{"formula": "CuHg2GaTe4 (copper mercury gallium telluride)", "sg": "I-42m, tetragonal", "xc": "r2SCAN+rVV10", "elongation of the Wulff shape": 1, "particle flatness (Wulff model)": 1.13, "area fraction of the dominant facet family in the Wulff shape [%]": 37, "Wulff-shape surface energy Σγ_hkl A_hkl/ΣA_hkl [J m-2]": 0.36, "nanoparticle formation energy (size 5 nm) [eV atom⁻¹]": -0.138, "sphericity of the equilibrium crystal shape": 0.93}
{"formula": "Ba7Sb3O2", "sg": "I4/mmm, tetragonal", "xc": "r2SCAN", "elongation of the Wulff shape": 1, "particle flatness (Wulff model)": 1.15, "area fraction of the dominant facet family in the Wulff shape [%]": 27, "Wulff-shape surface energy Σγ_hkl A_hkl/ΣA_hkl [J m-2]": 0.42, "nanoparticle formation energy (size 5 nm) [eV atom⁻¹]": -1.655, "sphericity of the equilibrium crystal shape": 0.93}
{"formula": "Sc5Pt26Te10 (scandium platinum telluride)", "sg": "I-4, tetragonal", "xc": "r2SCAN", "elongation of the Wulff shape": 1, "particle flatness (Wulff model)": 5.32, "area fraction of the dominant facet family in the Wulff shape [%]": 75, "Wulff-shape surface energy Σγ_hkl A_hkl/ΣA_hkl [J m-2]": 0.46, "nanoparticle formation energy (size 5 nm) [eV atom⁻¹]": -0.605, "sphericity of the equilibrium crystal shape": 0.59}
{"formula": "Ag2ZnGeS4", "sg": "I-42m, tetragonal", "xc": "r2SCAN+rVV10", "elongation of the Wulff shape": 1.01, "particle flatness (Wulff model)": 1, "area fraction of the dominant facet family in the Wulff shape [%]": 25, "Wulff-shape surface energy Σγ_hkl A_hkl/ΣA_hkl [J m-2]": 0.60, "nanoparticle formation energy (size 5 nm) [eV atom⁻¹]": -0.344, "sphericity of the equilibrium crystal shape": 0.96}
{"formula": "cubic antiperovskite Ca3GeO", "xc": "r2SCAN", "elongation of the Wulff shape": 1, "particle flatness (Wulff model)": 1, "area fraction of the dominant facet family in the Wulff shape [%]": 94, "Wulff-shape surface energy Σγ_hkl A_hkl/ΣA_hkl [J m-2]": 0.856, "nanoparticle formation energy (size 5 nm) [eV atom⁻¹]": -1.596, "sphericity of the equilibrium crystal shape": 0.92}
{"formula": "KAgPS3", "sg": "C2/m", "xc": "r2SCAN+rVV10", "elongation of the Wulff shape": 2.45, "particle flatness (Wulff model)": 1, "area fraction of the dominant facet family in the Wulff shape [%]": 51, "Wulff-shape surface energy Σγ_hkl A_hkl/ΣA_hkl [J m-2]": 0.32, "nanoparticle formation energy (size 5 nm) [eV atom⁻¹]": -0.623, "sphericity of the equilibrium crystal shape": 0.83}
{"formula": "BaGaF5 (barium gallium fluoride)", "sg": "P2_12_12_1, orthorhombic", "xc": "r2SCAN", "elongation of the Wulff shape": 1.1, "particle flatness (Wulff model)": 1.021, "area fraction of the dominant facet family in the Wulff shape [%]": 58, "Wulff-shape surface energy Σγ_hkl A_hkl/ΣA_hkl [J m-2]": 0.39, "nanoparticle formation energy (size 5 nm) [eV atom⁻¹]": -3.479, "sphericity of the equilibrium crystal shape": 0.83}
{"formula": "Na2HgSnS4", "sg": "I-4", "xc": "r2SCAN+rVV10", "remark": "with most of the surface rearranged", "elongation of the Wulff shape": 1.01, "particle flatness (Wulff model)": 1, "area fraction of the dominant facet family in the Wulff shape [%]": 75, "Wulff-shape surface energy Σγ_hkl A_hkl/ΣA_hkl [J m-2]": 0.39, "nanoparticle formation energy (size 5 nm) [eV atom⁻¹]": -0.704, "sphericity of the equilibrium crystal shape": 0.91}